## MgPdIn3 (P21/c)
r2SCAN results
ρλ figure of merit along the worst transport axis: 14.9 ×10⁻¹⁶ Ω m²

## Y2ZnIn3 (Pmm2)
r2SCAN results
ρλ figure of merit along the worst transport axis: 22.7 ×10⁻¹⁶ Ω m²

## Mo2Ru5W (Fmm2, no. 42)
r2SCAN results
ρλ figure of merit along the worst transport axis: 12.2 ×10⁻¹⁶ Ω m²

## ScSi2Y2 (Immm, no. 71)
r2SCAN results
ρλ figure of merit along the worst transport axis: 81.1 ×10⁻¹⁶ Ω m²

## Ba2BiMgSe5 (Cmc21, no. 36)
r2SCAN+rVV10 results
ρλ figure of merit along the worst transport axis: 90.5 ×10⁻¹⁶ Ω m²

## LuO6Pu2 (Immm, no. 71)
r2SCAN+U results
ρλ figure of merit along the worst transport axis: 400 ×10⁻¹⁶ Ω m²
charge-current spin polarization P_j: 100 %

## Ba5La3Te8 (R-3m)
r2SCAN+rVV10 results
ρλ figure of merit along the worst transport axis: 31.0 ×10⁻¹⁶ Ω m²

## LaMgPt2Zn2 (P-3m1, no. 164)
r2SCAN results
ρλ figure of merit along the worst transport axis: 26.6 ×10⁻¹⁶ Ω m²